Crystal, Space group, Case, Method, Remark, Result
orthorhombic B₄Ta₃, #71, "(011) surface plane, outermost layer a half layer of Ta, subsurface B", r²SCAN, -, work function φ 4.5 eV
monoclinic C₁₁H₈Br₂, #4, -, r²SCAN, -, electronic band gap at the r2SCAN level without SOC 2.39 eV
amorphous Al2O3, -, Si on O's site, HSE, this method missed its lab check; a learned potential made the glass; often inside a band, spread (1σ) across sites of the vertical defect level above Ev for charge -1 to -2 0.56 eV
orthorhombic NaO₄SiYb, #62, T/K = 600, r²SCAN, -, 50% thermal conductivity accumulation frequency at 100 nm grain size 69 cm-1; 90% thermal conductivity accumulation frequency at 100 nm grain size 220 cm-1
hexagonal AgInLa, #187, -, r²SCAN, -, hyperbolic spectral bandwidth Δ(ħω) 0.00 eV; mean interband ε″ (800–2500 nm) 25
Ba2AlNbO6, Fm-3m, "O vacancy, in the growth that favours it most", r2SCAN with HSE06 band edges, -, formation energy with the Fermi level at midgap -0.33 eV
HfSn2, Fddd, -, r²SCAN, -, mean interband ε″ (800–2500 nm) 30
monoclinic AlGaSe₃, #9, -, r2SCAN+rVV10 and r2SCAN, -, max. longitudinal piezo coefficient e 0.16 C/m2; longitudinal piezoelectric d constant maximised over direction 2.6 pC/N; maximum shear piezoelectric coefficient d 5.1 pC/N; magnitude of dh 0.4 pC/N; longitudinal g_max 32.7 mV m/N; max. thickness-mode k² 0.4 %
orthorhombic potassium strontium vanadate, #19, -, r²SCAN, -, square root of the a-axis mean-square displacement of K at 298 K 0.122 Å; root mean square displacement (RMSD) of K along the crystallographic b axis at 298 K 0.104 Å; rms thermal displacement of K atoms parallel to c at 298 K 0.125 Å; square root of the a-axis mean-square displacement of Sr at 298 K 0.094 Å; root mean square displacement (RMSD) of Sr along the crystallographic b axis at 298 K 0.086 Å; rms thermal displacement of Sr atoms parallel to c at 298 K 0.087 Å
orthorhombic Ag₂HgS₂Se₂Si, #42, -, r²SCAN, -, clamped-ion dielectric permittivity ε(∞) 7.87; refractive index 2.81; birefringence 0.317; reflectance in the transparent region below the gap 0.225; electronic polarizability 32.1 Å³ per formula unit; highest longitudinal-optic (LO) polar mode frequency 511 cm-1
cubic AlTb₃, #221, -, r²SCAN, -, mass per unit volume 7.77 g/cm^3; electronic density of states at the Fermi level N(EF) 0.96 per eV per atom
Ca3AlSi3, Imm2, -, r²SCAN, -, ΔEf -0.5 eV atom⁻¹
Sr3MgIrO6, R-3c, at 600 K, r²SCAN, -, 50% thermal conductivity accumulation frequency at 100 nm grain size 76 cm-1; 90% thermal conductivity accumulation frequency at 100 nm grain size 306 cm-1
tetragonal B₄C₂CoIr₃La₂, #115, -, BEEF-vdW, doubtful: it includes the strain energy of another functional's geometry, relative energy E_rel (reference: C222 ordering) -2.526 meV atom⁻¹
hexagonal Ca₂LaNi₆Zn₉, #191, -, r²SCAN, -, bare intraband plasma frequency ħω_p 4.24 eV; minimum unscreened ħω_p over polarizations 3.30 eV; lowest plasmon frequency 12.35 eV; plasmonic figure of merit −ε′/ε″ at 633 nm 0.21; solar energy absorption of an opaque layer 37 %; visible light transmittance of a 10 nm film 26 %
tetragonal CrCu₂S₄, #111, -, r2SCAN+rVV10 and r2SCAN, -, mean ε∞ 7.89